MgAlSiP$_{3}$ (Cc, monoclinic) (temperature: 300) was studied in DFT (r2SCAN), where its c-axis κ$_{lat}$ at 300 K from first-principles Boltzmann transport (r²SCAN) equals 28.57 W/m-K.
LiAg$_{3}$Np$_{2}$S$_{6}$ (C2/m, monoclinic) was studied in hybrid DFT (HSE06), where its calculated band gap equals 1.57 eV.
CaMgPd$_{2}$ (P4/mmm, tetragonal) was studied in DFT (r2SCAN), where its principal component of the electric field gradient at the calcium site equals -2.14 ×10²¹ V/m², its electric field gradient asymmetry η at the calcium nucleus equals 0.00, its magnitude of the Ca quadrupole coupling constant equals 2.12 MHz, its highest-frequency Ca NQR line equals 0.453 MHz, its principal component of the electric field gradient at the magnesium site equals 0.03 ×10²¹ V/m² and its principal component of the electric field gradient at the palladium site equals 2.00 ×10²¹ V/m².
a film of NbN(10$\bar{1}$0) (P$\bar{6}$m2) on TiS$_{2}$(0001) (P$\bar{3}$m1) was studied in r²SCAN+rVV10 with HSE06 band edges (remark: this method failed a lab check: a barrier's change between two metals on one substrate), where its Schottky barrier height for electrons equals 0.34 eV and its Schottky barrier height for holes equals 0.28 eV.
Within DFT (r2SCAN), ordered Sr0.5Ca0.5Y (P4mm) is found to have an electronic density of states at the Fermi level N(E$_{F}$) of 0.82 per eV per atom.
Within r²SCAN+rVV10, C$_{12}$H$_{12}$F$_{3}$NO$_{3}$S (P1, triclinic) is found to have a N 2p orbital occupancy per atom of 3.5, an occupied N 2p band centre relative to the VBM of -4.56 eV, a S 3p orbital occupancy per atom of 1.5, an occupied S 3p band centre relative to the VBM of -6.90 eV, a F 2p orbital occupancy per atom of 5.1 and an occupied F 2p band centre relative to the VBM of -5.74 eV.
BiAsTeSe$_{2}$ (R3m, rhombohedral) was studied in HSE06 + SOC, where its undoped electrical conductivity over relaxation time at 300 K equals 0.0057 ×10¹⁸ per Ω m s, its undoped electrical conductivity over relaxation time at 600 K equals 0.21 ×10¹⁸ per Ω m s and its undoped electrical conductivity over relaxation time at 900 K equals 1.0 ×10¹⁸ per Ω m s.
Zr at the La position in La3CuSnSe7 (P6_3) was studied in hybrid DFT (HSE06), where its trap level E$_{t}$ − E$_{v}$ (+1/0) equals 1.67 eV, its trap depth E$_{c}$ − E$_{t}$ (+1/0) equals 0.51 eV, its trap level E$_{t}$ − E$_{v}$ (0/-1) equals 1.92 eV and its trap depth E$_{c}$ − E$_{t}$ (0/-1) equals 0.26 eV.
Within DFT (r2SCAN), Y6CTe3S2 (C2/m) is found to have a CIELAB lightness L* of 62, a CIELAB a* of -5, a CIELAB yellow-blue coordinate b* of 7 and a C* of 8.
HfSnO$_{4}$ (I$\bar{4}$m2, tetragonal) (at 300 K) was studied in DFT (r2SCAN), where its third-order force as a percentage of the second-order force for classical thermal displacements equals 13, its percentage share of four-phonon interactions in the scattering of heat-conducting phonons equals 5 and its 100 × κ$_{C}$/(κ$_{P}$ + κ$_{C}$) equals 1.
Within hybrid DFT (HSE06), the point defect F$_{\mathrm{Se}}$ in Ba$_{4}$SeS$_{3}$ (Cmmm, orthorhombic) (remark: further charges may be stable) is found to have a trap level E$_{t}$ − E$_{v}$ (+1/0) of 2.96 eV and a trap depth E$_{c}$ − E$_{t}$ (+1/0) of 0.04 eV.
Within r²SCAN+rVV10, Ba6GeO2 (C2/m) is found to have a principal component of the electric field gradient at the oxygen site of -1.24 ×10²¹ V/m².